Simulation summary

According to MACE-MPA-0 (machine-learned potential), Ba2 Ir1 Se6 Zn1 (Fm-3m, No. 225) has a conventional cell volume of 1061 Å³ and a number of formula units Z of 4.

According to PBE, C2 Si1 Zr1 (R3m, No. 160) has a conventional cell volume (hexagonal axes, Z = 3) of 161.3 Å³.

According to r²SCAN-L, Ag1 O2 Pt1 (P2/m, No. 10) has a conventional cell volume (8 atoms) of 110.8 Å³.

At the r²SCAN+rVV10 level, Bi1 Pa1 Pd1 (F-43m, No. 216) shows a conventional cell volume (Z = 4) of 301.2 Å³.

At the r2SCAN level, NaIO3 (P63) shows a conventional cell volume (10 atoms) of 166.0 Å³.

At the PBE level, Pd (Fm-3m) shows a conventional cell volume (4 atoms) of 61.11 Å³.

According to r2SCAN, As2 Bi1 Hg4 K1 (P4mm, No. 99) has a conventional cell volume of 224.1 Å³ and a number of formula units Z of 1.

At the PW91 level, wurtzite gallium antimonide shows a conventional cell volume of 119.2 Å³ and a number of formula units Z of 2.

According to r²SCAN+rVV10, Co1 Cu1 (Pm-3m, No. 221) has a conventional cell volume of 22.03 Å³, a number of formula units Z of 1 and a volume per atom of 11.02 Å³.

At the r²SCAN+rVV10 level, barium bromoiodide (Pnma, No. 62) shows a conventional cell volume of 442.7 Å³ and a number of formula units Z of 4.

According to r²SCAN+rVV10, Ag1 Al1 Au1 Ga1 Te4 (I-4, No. 82) has a conventional cell volume (16 atoms) of 477.8 Å³.

At the HSE06+D3 level, Al4 Mg1 N4 O1 (R3m, No. 160) shows a conventional cell volume (hexagonal axes, Z = 3) of 301.5 Å³.